DFT (r2SCAN) gives Al1 H3 O3 [R3c] a unit cell volume (hexagonal axes) of 287.3 Å³ and a number of formula units Z of 6.
DFT (r2SCAN) predicts that La2Rh2Ag [P4/mbm] has a conventional cell volume (Z = 2) of 226.3 Å³.
DFT (r2SCAN) predicts that Ca4 Cu7 P5 [R3m] has a volume of the conventional unit cell (hexagonal axes, Z = 3) of 805.9 Å³.
DFT (LDA) gives B4 Ba1 Nb1 [P6/mmm] a cell volume V (Z = 1) of 68.85 Å³.
DFT (r2SCAN) predicts that In3 Rb2 [I4/mmm] has a conventional cell volume (Z = 4) of 763.9 Å³.
DFT (PBEsol) predicts that Pb1 S4 W1 [I41/a] has a unit cell volume of 588.3 Å³, a number of formula units Z of 4 and a volume per atom of 24.51 Å³.
PET-OMat-S (machine-learned potential) gives alpha-Zr a unit cell volume (2 atoms) of 46.80 Å³ and a volume per atom of 23.40 Å³.
r2SCAN+rVV10 predicts that Cs2 Hg1 I4 [P21/m] has a unit cell volume of 660.5 Å³ and a number of formula units Z of 2.
DFT (r2SCAN) predicts that Fe2 Mn1 Se4 [I222] has a volume of the conventional unit cell of 357.7 Å³, a number of formula units Z of 2 and a volume per atom of 25.55 Å³.
PET-MAD-S 1.6 (machine-learned potential) predicts that Nb2 Ti1 [I4/mmm] has a unit cell volume (Z = 2) of 107.2 Å³ and a volume per atom of 17.87 Å³.
DFT (r2SCAN) gives C3 V1 Zr5 [C2/m] a cell volume V of 583.6 Å³, a number of atoms in the cell of 36 and a volume per atom of 16.21 Å³.
BEEF-vdW gives Os1 Sn1 Zr1 [P-62m] a unit cell volume (Z = 3) of 177.3 Å³.
r2SCAN+D4 gives cubic InN a cell volume V of 124.4 Å³ and a number of formula units Z of 4.
DFT (r2SCAN) gives Hf5BN4 [I4/m] a cell volume of 238.9 Å³ and a number of formula units Z of 2.
DFT (PBEsol) predicts that rock-salt ScBi [Fm-3m] has a volume of the unit cell (Z = 4) of 209.8 Å³.
r2SCAN+D3(BJ) predicts that C4H9NO4Te [Pc] has a conventional cell volume (Z = 2) of 390.3 Å³.
PET-OMat-S (machine-learned potential) predicts that ScHfSn [P4/nmm] has a unit-cell volume of 140.6 Å³ and a number of formula units Z of 2.
DFT (LDA) gives Bi1 Co1 In2 La1 [P4/mmm] a unit cell volume (Z = 1) of 120.5 Å³ and a volume per atom of 24.11 Å³.
SCAN predicts that LiCrGe2O6 [P21/c] has a unit-cell volume of 432.4 Å³ and a number of atoms in the cell of 40.
hybrid DFT (HSE06) gives Fe1 Rh4 [R-3m] (remark: doubtful) a unit-cell volume (hexagonal axes) of 203.8 Å³ and a number of atoms in the cell of 15.
DFT (PBEsol) gives As4 Be2 Si1 Sn1 [I-4] a unit cell volume (16 atoms) of 325.7 Å³.
DFT (r2SCAN) gives Ce1 O6 Rb2 Te1 [Fm-3m] a cell volume of 594.4 Å³, a number of atoms in the cell of 40 and a volume per atom of 14.86 Å³.
MACE-MPA-0+D3(BJ) (machine-learned potential) predicts that Al3 Bi1 O6 [Cm] has a volume of the unit cell (20 atoms) of 229.2 Å³ and a volume per atom of 11.46 Å³.
DFT (r2SCAN) predicts that S2 Sn1 Sr1 [Cm] has a cell volume of 214.8 Å³ and a number of atoms in the cell of 8.